Computed values

SevenNet-l3i5 (machine-learned potential) predicts that the Pt-Cu compound PtCu4 in R-3m, No. 166 has a volume of the unit cell (hexagonal axes, 15 atoms) of 194.4 Å³. PET-OMat-S (machine-learned potential) predicts that SiSe2 in I-42d has a unit cell volume (Z = 4) of 333.8 Å³. HSE06 gives MgZnS2 in Pmc21 a cell volume of 170.9 Å³ and a number of formula units Z of 2. r2SCAN predicts that SrS2 (strontium sulfide) in Pnma, No. 62 has a unit-cell volume of 336.7 Å³, a number of atoms in the cell of 12 and a volume per atom of 28.06 Å³. PBE gives tetragonal C2Sr a unit cell volume of 116.1 Å³ and a number of atoms in the cell of 6. PBEsol gives Pb3S2Sn3Te4 in Pm, No. 6 a volume of the unit cell (12 atoms) of 357.0 Å³ and a volume per atom of 29.75 Å³. HSE06 gives K2Pt3Se4 (potassium platinum selenide) in Fmmm, No. 69 a volume of the conventional unit cell of 973.3 Å³, a number of formula units Z of 4 and a volume per atom of 27.04 Å³. AM05 gives GeO8Pb2Si in P-4m2, No. 115 a volume of the conventional unit cell of 318.0 Å³, a number of formula units Z of 1 and a volume per atom of 26.50 Å³. SevenNet-0 (machine-learned potential) gives BaIrPtS6 (barium iridium platinum sulfide) in P312, No. 149 a volume of the conventional unit cell of 223.3 Å³, a number of atoms in the cell of 9 and a volume per atom of 24.81 Å³. r2SCAN predicts that LiKAl2S4 (lithium potassium aluminum sulfide) in I-4, No. 82 has a conventional cell volume of 362.2 Å³ and a number of formula units Z of 2. r2SCAN predicts that Al2Mo5 in C2/m has a volume of the unit cell (14 atoms) of 216.2 Å³ and a volume per atom of 15.44 Å³. r2SCAN+rVV10 gives TiTaMo in C2/m a unit-cell volume (Z = 4) of 198.8 Å³. r2SCAN gives Ni2Si3 in I4/mmm, No. 139 a volume of the conventional unit cell (10 atoms) of 119.4 Å³. r2SCAN+U+rVV10 gives CuRhO3 (copper rhodium oxide) in P-1, No. 2 a unit cell volume of 104.0 Å³ and a number of formula units Z of 2. LDA gives NaLiTe2 (sodium lithium telluride) in P6_3/mmc, No. 194 a unit cell volume of 211.0 Å³ and a number of formula units Z of 2. r2SCAN+U predicts that Li2NiO2 in P-3m1 has a unit cell volume of 41.55 Å³, a number of formula units Z of 1 and a volume per atom of 8.310 Å³. PET-OMAD-S (machine-learned potential) predicts that the Ru-Zn-Ga compound RuZnGa2 in P4/mmm, No. 123 (remark: doubtful: it relaxed to a cell whose proportions differ from the given one's by over 8%) has a cell volume V (Z = 1) of 54.89 Å³. r2SCAN predicts that Pa2AlC (protactinium aluminum carbide) in P6_3/mmc, No. 194 has a cell volume of 157.8 Å³ and a number of atoms in the cell of 8. SevenNet-0 (machine-learned potential) gives Ba2Zn2PSbO in P1 (remark: doubtful: it relaxed to a cell whose proportions differ from the given one's by over 8%) a unit cell volume of 177.3 Å³, a number of formula units Z of 1 and a volume per atom of 25.33 Å³. r2SCAN predicts that Ni6GaSi (nickel gallium silicide) in P4/mmm, No. 123 has a volume of the conventional unit cell (8 atoms) of 85.92 Å³ and a volume per atom of 10.74 Å³. r2SCAN+U gives Ca5Mn7O24Sr3Ti in Cm, No. 8 a conventional cell volume of 856.8 Å³, a number of atoms in the cell of 80 and a volume per atom of 10.71 Å³. r2SCAN+rVV10 predicts that HfNiC (hafnium nickel carbide) in P-62m, No. 189 has a volume of the conventional unit cell of 99.25 Å³ and a number of atoms in the cell of 9. r2SCAN predicts that Cu8SnGe (copper tin germanide) in P422, No. 89 has a cell volume V (10 atoms) of 140.6 Å³. r2SCAN gives HfCrFe2 in P4/mmm a unit cell volume (4 atoms) of 52.17 Å³.